crystal  symmetry  functional  remark  magnetic moment [μB per formula unit]
Ag₂Co₃Cu₃  P3m1  r²SCAN  another spin order may be lower  5.59